Calculated properties

SrAgBiS3 (#11) by r2SCAN+rVV10 → cell volume 292.0 Å³, number of atoms in the cell 12, volume per atom 24.33 Å³
Cu2Ag2Al3 (#1) by EAM (force field) → cell volume (7 atoms) 109.0 Å³
CdPbSb2 (I-42d) by PET-OMAD-S (machine-learned potential) → cell volume (Z = 4) 571.3 Å³, volume per atom 35.71 Å³
CdI2-type SiS2 (P-3m1) by DFT (LDA) → cell volume 52.37 Å³, number of atoms in the cell 3
Sr2Tc2Ge2N (C2/m) by DFT (r2SCAN) → cell volume (Z = 2) 284.2 Å³
WNiB (#62) by DFT (r2SCAN) → cell volume (Z = 4) 122.6 Å³
wurtzite AlAs (P63mc) by DFT-PBE → cell volume (Z = 2) 93.97 Å³, volume per atom 23.49 Å³
CdSiBi2 (#122) by DFT-PBEsol → cell volume 528.0 Å³, number of atoms in the cell 16
Sc3Au4Si4 (#71) by DFT (r2SCAN) → cell volume (22 atoms) 383.9 Å³, volume per atom 17.45 Å³
TiV3Mn4 (Fmmm) by DFT-PBEsol → cell volume 749.1 Å³, number of atoms in the cell 64
AgInTe2 (#31) by hybrid DFT (HSE06) → cell volume 276.2 Å³, number of atoms in the cell 8, volume per atom 34.53 Å³
RuNiGeSi (P21) by DFT (r2SCAN) → cell volume (Z = 2) 101.6 Å³